First-principles data

| Formula | Symmetry | Method | Result |
|---|---|---|---|
| Zr5TiN2 | Pmmm | r2SCAN meta-GGA | unit cell volume 279.0 Å³; number of formula units Z 2 |
| SiGe | No. 8 | GFN1-xTB (tight binding) | unit-cell volume 383.5 Å³; number of formula units Z 8 |
| Ta3WB4 | Amm2 | r2SCAN meta-GGA | unit cell volume (Z = 2) 175.7 Å³; volume per atom 10.98 Å³ |
| ordered Cs0.5K0.5MgSb0.75As0.25 | No. 107 | HSE06 hybrid DFT | volume of the conventional unit cell 809.2 Å³; number of atoms in the cell 24 |
| AgAsF4 | No. 31 | DFT-LDA | volume of the unit cell 143.4 Å³; number of atoms in the cell 12 |
| HfGa2MgN4 | No. 121 | r2SCAN meta-GGA | unit cell volume 202.2 Å³; number of atoms in the cell 16 |
| CrNiSi2 | P21 | r2SCAN meta-GGA | cell volume 184.6 Å³; number of atoms in the cell 16; volume per atom 11.54 Å³ |
| SnLiF3 | No. 148 | HSE06+D3 | volume of the unit cell (hexagonal axes, 30 atoms) 454.2 Å³ |
| FeAsP | No. 31 | r2SCAN meta-GGA | cell volume 82.62 Å³; number of formula units Z 2; volume per atom 13.77 Å³ |
| Al2ScLa3O9 | No. 65 | MACE-MPA-0 (machine-learned potential) | unit cell volume 355.8 Å³; number of atoms in the cell 30; volume per atom 11.86 Å³ |
| KLi3Ta4O12 | Im-3 | vdW-DF-cx | conventional cell volume 442.5 Å³; number of formula units Z 2; volume per atom 11.06 Å³ |
| Zn2Mg3Se5 | No. 12 | MS0 | cell volume V 396.4 Å³; number of formula units Z 2; volume per atom 19.82 Å³ |